Simulation summary

Formula, Symmetry, Method, Remark, Result
trigonal Pb2AlBr7, P31m, r2SCAN+rVV10, -, total magnetic moment 0.00 μB/formula unit
GaAl3Te6, P21, r2SCAN+rVV10, -, total magnetic moment 0.00 μB per formula unit
cubic PdGa, Pm-3m, PBE, -, total spin moment per formula unit 0.00 μB
rhombohedral Ba2LaRuO6, R-3, LDA, not the ground state, net moment m per formula unit 2.92 Bohr magnetons
monoclinic CaCrF5, C2/c, MN15, other calculations of this phase find no net moment, total magnetic moment 3.00 μB per formula unit
tetragonal MnFePt2, I-4m2, PBEsol, -, net moment 0.47 μB/formula unit
tetragonal RbMn4AsS3, I4mm, r2SCAN+rVV10, -, net magnetic moment 0.00 μB/formula unit
tetragonal Hf2ZrCo3, P4/mmm, r²SCAN, doubtful, total magnetic moment 2.96 μB per formula unit
triclinic K2GeSe3, P-1, HSE06, -, total magnetic moment per formula unit 0.00 μB
SrCd2As2, P-3m1, r²SCAN, -, magnetic moment 0.00 μB/formula unit
orthorhombic Tl2Te3Br, Cmcm, r2SCAN+rVV10, -, net magnetic moment 0.00 μB/formula unit
FeBi2O6, Pnnm, PBEsol, another spin order may be lower, total spin moment 1.90 μB/formula unit
tetragonal EuGa2Al2, I4/mmm, r²SCAN, -, magnetic moment per formula unit 7.04 μB
IrNi5, P-62m, AM05, -, magnetic moment 3.88 μB/formula unit
rhombohedral SrCdO2, R-3m, r2SCAN+rVV10, -, net moment m per formula unit 0.00 Bohr magnetons
Na2CeThSe4, P2/m, r2SCAN+rVV10, -, magnetic moment per formula unit 0.00 μB
IrPtNiGa, P4/nmm, mBEEF, another spin order may be lower, net moment per formula unit 1.49 μB
Ti3Ru4Sb, Im-3m, r²SCAN, -, net magnetic moment 0.00 μB per formula unit
rhombohedral Cs6MgTl6Ge6, R-3, r²SCAN, -, net moment per formula unit 0.00 μB
monoclinic Th2C2As, C2/c, r²SCAN, -, total magnetic moment per formula unit 0.00 μB
hexagonal ThRhGe, P-6m2, r²SCAN, -, net magnetic moment 0.00 μB per formula unit
K7Co7O16, P-4, r2SCAN+U, -, total magnetic moment 8.00 μB per formula unit
orthorhombic GdPd2Si, Pnma, HISS, -, total magnetic moment per formula unit 7.15 μB
Y2ThIr9, R-3m, r²SCAN, -, total magnetic moment 0.00 μB per formula unit